First-principles data

Crystal, Space group, System, Theory, Remark, Result, measured
Mo₄Y₂O₁₅, "P2₁/c, No. 14", "Mo_{Y} defect, at the allowed chemical potentials that minimize its formation energy", r²SCAN with HSE06 band edges, further charges may be stable, defect formation energy of the +3 charge state for EF at the valence band edge -5.34 eV; defect formation energy of the +2 charge state for EF at the valence band edge -3.64 eV; defect formation energy of the +1 charge state for EF at the valence band edge -1.34 eV; defect formation energy of the 0 charge state for EF at the valence band edge 2.15 eV, -
Hg₂AsF₃, "P1̄, No. 2", -, r²SCAN+rVV10, -, EFG tensor eigenvalue Vzz for As -26.0 ×10²¹ V/m²; As-site field-gradient asymmetry parameter 0.04; size of the As NMR quadrupolar coupling CQ 195 MHz; frequency of the uppermost As NQR line 97.8 MHz, -
BiGeSbO₆, "P3̄1c, No. 163", -, r²SCAN, -, bulk elastic modulus 159 GPa, -
BaBr2·2H2O, C2/c, -, r²SCAN, -, energy above the convex hull 0.0 meV per atom; cohesive energy Ec 3.76 eV/atom; crystal density 3.83 g/cc, density = 3.69 g/cm³ (specific gravity)
Al₂GeO₅, "Cmcm, No. 63", at 300 kelvin, r²SCAN, -, "κL along a 9.9 W/m·K; lattice thermal conductivity along [010] 10 W/m·K; κL,c 9.9 W/m·K", -
TlMoO2(PO4), Fddd, -, r²SCAN, -, vibrational free energy F_vib at T = 50 K 78 meV per atom; vibrational free energy F_vib at T = 100 K 75 meV per atom; vibrational free energy F_vib at T = 200 K 61 meV per atom; vibrational free energy F_vib at T = 298 K 41 meV per atom; vibrational free energy F_vib at T = 600 K -56 meV per atom; vibrational free energy F_vib at T = 1000 K -237 meV per atom, -
Sn₂Ga₂Ca₂O₉, "Pbcn, No. 60", -, r²SCAN, -, size of the Ga NMR quadrupolar coupling CQ 11.6 MHz; frequency of the uppermost Ga NQR line 6.43 MHz; EFG tensor eigenvalue Vzz for Sn 7.99 ×10²¹ V/m²; Sn-site field-gradient asymmetry parameter 0.99, -
Ga₂BaB₂O₇, "Cmcm, No. 63", -, r²SCAN shifted to the HSE06 gap, -, RI (long-wavelength limit) 1.71; optical dielectric constant 2.92; index of refraction at 589 nm 1.73; long-wavelength Δn 0.064; double refraction for 589 nm light 0.067; V-number 61, -
VFe2Pt, P4/mmm, -, r²SCAN, -, ρλ product along the least favorable axis 14.5 ×10⁻¹⁶ Ω m²; current spin polarisation P -49 %, -
SnRu₂Ge, "P4/mmm, No. 123", -, r²SCAN, -, G 54.1 GPa; modulus of elasticity in tension 149 GPa; negative ratio of transverse to axial strain 0.38; crystal density 10.8 g/cc; bulk modulus under hydrostatic loading 210 GPa; universal anisotropy index (5G_V/GR + KV/KR − 6) 2.0, -
LaIrSi3, I4mm, gap: HSE06, an index that was given by hand, with an index that was given by hand, reticle-induced offset in best focus between two pitches 5.6 nm; contrast of the reticle's dense line/space pattern 97.8 %; index of refraction of the film at 193 nm 2.60; imaginary part of the film's refractive index at 193 nm 2.12, -
CdEu₂As₂, "Cmc2₁, No. 36", -, r²SCAN+rVV10, -, normalized first moment of the occupied As 4s projected density of states about EF -11.16 eV; As 4p electron count per atom (filled states) 4.0; normalized first moment of the occupied As 4p projected density of states about EF -2.87 eV, -
BeHgTe₂, "Cm, No. 8", -, r²SCAN+rVV10, -, average Hg vibrational frequency ωav 64 cm^-1; average Be vibrational frequency ωav 402 cm^-1; average Te vibrational frequency ωav 114 cm^-1, -
TiS, "P6̄m2, No. 187", "Mo_{Ti} defect, 1-in-18 replacement", SOGGA, -, density of states within about 0.4 eV of the Fermi energy 0.392 states/eV per atom, -
SrB₂S₄, "R3̄, No. 148", "(011̄5) surface, top layer a half layer of S, then 2 S and B", r²SCAN, -, position of filled surface states above the valence band edge 0.92 eV; direction-averaged surface stress (tensile positive) 0.5 N/m, -
AuCo₃Sb₁₂, "R3̄, No. 148", -, HSE, -, calculated VBM–CBM gap 0.00 eV, -
amorphous Si60N21B11H8 at 2.279 g/cm³, -, -, r²SCAN+rVV10, a learned potential made the glass; the alloy has partly unmixed, "Cahill-Watson-Pohl minimum thermal conductivity at T = 300 K 1.2 W/m·K; κ_min (Cahill-Pohl, high-T limit) 1.5 W/m·K; longitudinal wave velocity 7.85 km/s; shear wave velocity 4.58 km/s", -
C16H11AgF2N3O2P, P-1, -, r²SCAN+rVV10, -, hole effective mass at 9° from the b axis 6.4 m₀; hole mass 12° off the ab-plane normal 17 m₀; hole effective mass at 9° from the normal to the bc plane 24 m₀, -
AuFeTi₂, "P4/mmm, No. 123", -, r²SCAN, -, ε2 at 3 eV excluding the intraband (Drude) term 16; ε2 at 5 eV excluding the intraband (Drude) term 8.4, -
Pt₃Pd₃Hf₂, "Pmmm, No. 47", -, r²SCAN, -, C11 336 GPa; C12 161 GPa; C13 176 GPa; C22 332 GPa; C23 167 GPa; C33 335 GPa, -
LaCa₃Sb₃, "P2₁3, No. 198", -, r²SCAN+rVV10, -, C11 94.8 GPa; C12 22.1 GPa; C44 23.6 GPa, -
Ir₂Mg₃Si, "Fd3̄m, No. 227", -, r²SCAN, -, Ir 5d electron count per atom (filled states) 8.4; normalized first moment of the occupied Ir 5d projected density of states about EF -3.04 eV; Si 3p electron count per atom (filled states) 3.1; normalized first moment of the occupied Si 3p projected density of states about EF -4.98 eV, -
TiMo7, P4/mmm, -3% biaxial strain in the (001) plane, r²SCAN, -, lowest optical phonon frequency at Γ (imaginary shown as negative) 158.1 cm^-1, -
Bi₃Pd₂Fe₂Zr₄Sb, "C2, No. 5", -, GGA-PBEsol, -, lowest optical phonon frequency at Γ (imaginary shown as negative) 77.64 cm^-1, -
Sr3Cu2Au4, C2/m, -, r²SCAN, -, electronic DOS at the Fermi energy 0.34 per eV per atom, -
DyOF, "R3̄m, No. 166", Dyᵢ defect, r²SCAN with HSE06 band edges, -, emission FWHM at 300 K for hole capture in charge state +2 0.58 eV, -
CdLiKO₂, "C2/m, No. 12", -, r²SCAN, without LO-TO splitting, highest optical phonon frequency at Γ 520 cm^-1, -
Bi₂O₂S, "P3̄m1, No. 164", "under biaxial strain of +2% in the (0001) plane, other dimensions fixed", r²SCAN, -, lowest optical phonon frequency at Γ (imaginary shown as negative) 48.95 cm^-1, -
CsIrTe2, R-3m, +1.5% uniaxial strain along [0001], HSE, -, calculated minimum direct band gap 1.639 eV, -
HfSc₂MgS₆, "R3, No. 146", -, r²SCAN, -, maximum polar LO phonon wavenumber 396 cm^-1, -
Ga₂Cu₄ZrSc, "P6̄m2, No. 187", -, r²SCAN, -, reflectance (λ = 450 nm) 49 %; reflectance (λ = 550 nm) 50 %; reflectance (λ = 633 nm) 45 %; reflectance (λ = 650 nm) 43 %, -
ZrTe, P-6m2, -, "Boltzmann transport with scattering in proportion to the density of states (r²SCAN's bands fitted to HSE06's, with spin-orbit coupling)", -, "thermopower of the undoped material at 600 K with DOS-proportional scattering 64 uV/K; S (n-type, 10²⁰ cm⁻³, 600 K, τ ∝ 1/DOS) 74 uV/K; p-type Seebeck coefficient S (10²⁰ cm⁻³, 600 K, DOS-proportional scattering) 50 uV/K", -